r2SCAN run on UVC2 (Pnma) finished: bare Drude plasma energy = 2.01 eV, smallest eigenvalue of the unscreened plasma frequency tensor = 1.90 eV, percentage of solar radiation absorbed by an opaque slab = 47 %, T_lum (film thickness 10 nm) = 25 %, mean interband ε″ (800–2500 nm) = 37
r2SCAN run on Ir4Sc3Si4 (#71) finished: imaginary part of the interband dielectric function at 3 eV = 14, imaginary part of the interband dielectric function at 5 eV = 9.6
r2SCAN run on HfRh5Ti2 (#55) finished: calculated Eg (with SOC) = 0.00 eV
AM05 run on GaRu8 (#139) finished: calculated electronic band gap = 0.00 eV
PBEsol run on Ni3GaTe2 (P63/mmc) finished: ρph(300 K) along the most conductive axis = 16.54 micro-ohm cm, ratio of the largest to the smallest principal resistivity = 4.99, electron-phonon resistivity at 77 K in the Ziman approximation = 3.86 micro-ohm cm, phonon-limited (1/ρ)(dρ/dT) at T = 300 K = 0.357 % per K, Drude transport lifetime τtr at T = 300 K = 13.7 fs, Drude plasma frequency ωp from PBEsol = 3.97 eV
r2SCAN run on HfO2 (#29), fluorine dopant on an oxygen site complexed with an oxygen interstitial (remark: F_O–O_i(-1) has rearranged away from the named sites) finished: binding energy Eb ((F_O–O_i)[-] formed from F_O[+] + O_i[2-], positive if bound) = 1.07 eV
PET-OMat-S (machine-learned potential) run on Al5Bi2P3 (#160) finished: incompressibility = 56 GPa
r²SCAN+rVV10 run on ZnGa4P4S (R3m) finished: magnetic moment per atom = 0.00 μ_B/atom
r2SCAN run on β-Ta (#136), evaluated at temperature T = 600 K finished: frequency at which the normalised accumulated lattice thermal conductivity reaches 50% = 55 1/cm, frequency at which the normalised accumulated lattice thermal conductivity reaches 90% = 130 1/cm
r2SCAN run on As2CaZn2 (#164) finished: u_rms of Ca along c at 298 K = 0.100 Å, Ca RMS displacement ⊥ c at 298 K = 0.098 Å, u_rms of Zn along c at 298 K = 0.110 Å, Zn RMS displacement ⊥ c at 298 K = 0.102 Å, u_rms of As along c at 298 K = 0.089 Å, As RMS displacement ⊥ c at 298 K = 0.084 Å
r2SCAN run on AgBaS3Y (#63) finished: ⟨ħω_LO⟩ = 30 meV
r²SCAN + spin-orbit coupling run on Th2N2S (P-3m1), electrons finished: max. power factor/τ (T = 300 K) = 5.1 ×10¹⁰ W/(m K² s), max. power factor/τ (T = 600 K) = 17 ×10¹⁰ W/(m K² s), max. power factor/τ (T = 900 K) = 31 ×10¹⁰ W/(m K² s)
r2SCAN run on GeNi6Ti (#123) (remark: metallic, and in good metals electrons carry most of the heat) finished: B/G = 2.14, longitudinal sound velocity = 6.30 km/s, transverse acoustic velocity = 3.38 km/s, average sound velocity = 3.78 km/s, TD = 502 K, glass limit of κ_lat = 1.5 W/(m·K)
r2SCAN run on CsF6P (#148) finished: electron effective mass = 0.55 m_0
r²SCAN+rVV10 run on CsGdSe2 (#166) finished: splitting between the top valence band and the next same-spin band = 0.00 eV
r2SCAN run on Al4Ge2RuY2 (#139) finished: asymmetry parameter of the electric field gradient at Ge = 0.00, Ge quadrupolar coupling magnitude = 1.48 MHz, Ge NQR frequency ν_NQR (highest line) = 0.247 MHz